Computed values

At the r²SCAN level, CaAl5 (space group #191) shows an optical dielectric constant (real part, 633 nm) of -16 and a dielectric loss factor ε″ at 633 nm wavelength of 25.
According to r2SCAN+rVV10, AgInSnTe4 (space group #82) has an rms thermal displacement of Ag atoms parallel to c at 298 K of 0.162 angstrom, a u_rms of Ag perpendicular to c at 298 K of 0.163 angstrom, an rms thermal displacement of In atoms parallel to c at 298 K of 0.130 angstrom, a u_rms of In perpendicular to c at 298 K of 0.139 angstrom, an rms thermal displacement of Sn atoms parallel to c at 298 K of 0.120 angstrom and a u_rms of Sn perpendicular to c at 298 K of 0.125 angstrom.
At the r²SCAN level, Ga2BiAs (space group #122) shows a mean atomic volume of 27.0 A^3/atom.
At the r²SCAN level, Ca2Ru2Zn (space group #71) shows a reflectance at 450 nm of 52 %, a reflectance at 550 nm of 51 %, a reflectance at 633 nm of 50 % and a reflectance at 650 nm of 50 %.
According to HSE, BaCaAl4O8 (space group #44) has an ε_inf of 2.83, a refractive index (RI) of 1.68, a double refraction of 0.016, a normal-incidence reflectivity from ε∞ of 0.065 and an electronic polarisability of 16.6 Å³ per formula unit.
At the r2SCAN+U level, Ca2CoNbO6 (space group P21/c) shows an energy above the ground-state hull of 20 meV atom⁻¹ and a mass density of 4.94 g/cm^3.
According to r²SCAN, Ba3Nb2O7 (space group I4/mmm) has a number of 5p electrons per barium atom in filled states of 5.9, a centroid of the occupied Ba 5p PDOS (EF = 0) of -14.10 eV, a number of 4d electrons per niobium atom in filled states of 2.9, a centroid of the occupied Nb 4d PDOS (EF = 0) of -5.06 eV, a number of 2p electrons per oxygen atom in filled states of 5.0 and a centroid of the occupied O 2p PDOS (EF = 0) of -5.45 eV.
According to r2SCAN + spin-orbit coupling, Ti2TaCo3 (space group #123) has a magnetic anisotropy energy density of -1.98 MJ/m³, a magnetic anisotropy energy (MAE) of -0.34 meV per magnetic atom and a magnetic polarization J (spin only) of 0.52 T.
According to r²SCAN, PtSi (space group #140) has a DOS(EF) (with SOC) of 0.14 per eV per atom and a binding energy per atom relative to free atoms (SOC included) of 5.47 eV/atom.
At the r2SCAN+rVV10 level, the (001) facet of (CO2)(TeF6)2 (space group #12) shows a γ_surf of 0.11 J/m².
According to r²SCAN, SrNi5Sb3 (space group #63) has an electric field gradient Vzz at Sr of 0.28 ×10²¹ V/m², a (Vxx − Vyy)/Vzz at the Sr site of 0.49, a Sr quadrupolar coupling magnitude of 2.08 MHz and a position of the highest-frequency peak in the strontium NQR spectrum of 0.340 MHz.
At the r²SCAN level, Nd2Zr2O7 (space group Fd-3m) (remark: without LO-TO splitting) shows a maximum zone-center phonon frequency (no LO-TO splitting) of 752 1/cm.
At the r²SCAN level, PdAg3 (space group #59) shows a reflectance at 450 nm of 52 %, a reflectance at 550 nm of 52 %, a reflectance at 633 nm of 58 % and a reflectance at 650 nm of 60 %.
According to r²SCAN, Sc5Re2C7 (space group #65) has a bulk elastic modulus of 190 GPa.
According to r²SCAN, Y2PdZn3Ga4 (space group #115) has a mean Bader atomic volume of yttrium of 16.6 Å3, a mean Bader atomic volume of palladium of 21.3 Å3, a mean Bader atomic volume of zinc of 17.0 Å3 and a mean Bader atomic volume of gallium of 18.6 Å3.
According to r²SCAN, Y2Ni5Si4 (space group #69) has an interband part of Im ε(ω) at a photon energy of 3 eV of 11 and an interband part of Im ε(ω) at a photon energy of 5 eV of 8.7.
According to r2SCAN+rVV10, Mg5SSe4 (space group #71) has a directionally averaged hole effective mass (harmonic mean) of 0.594 m_e.
According to HSE, Fe on Ga's site in Ga3AlP4 (space group P-43m) has a (0/-) acceptor level above the valence band of 0.77 eV and a (0/-) acceptor level below the conduction band of 1.53 eV.
At the r2SCAN shifted to the HSE06 gap level, Li2RaMg(PO4)2 (space group P-3) shows a n⊥c (λ = 589 nm) of 1.64 and a c-axis refractive index at 589 nm of 1.66.
At the r2SCAN+rVV10 and r2SCAN level, MoO(P2O7) (space group C2/m) shows a ν of the strongest IR band of 929 1/cm, an integrated IR intensity (strongest peak) of 3380 km/mol, an infrared intensity sum of 15756 km/mol and a frequency of the highest polar LO mode of 1363 1/cm.
According to r2SCAN+rVV10, SnTiS3Te (space group #156) has a mean atomic volume of 23.3 A^3/atom.
At the HSE06 + spin-orbit coupling level, negative charge carriers (e⁻) in AgCuIn2Se4 (space group #82) shows a thermopower at 600 K for a doping level of 1e+18 cm⁻³ of -281 μV/K and a thermopower at 600 K for a doping level of 1e+19 cm⁻³ of -118 μV/K.
At the Tersoff (force field) level, GaN ((10-10)-plane biaxial strain: +3%) shows a lowest zone-centre optic mode frequency (negative when imaginary) of 154.7 1/cm.
At the r2SCAN+rVV10 level, SiH glass (atomic ratio Si:H = 90:10, mass density 2.313 g cm⁻³) (remark: a learned potential made the glass) shows a constant-volume specific heat (harmonic approximation, 500 K) of 0.869 J g⁻¹ K⁻¹ and a constant-volume specific heat (harmonic approximation, 600 K) of 0.895 J g⁻¹ K⁻¹.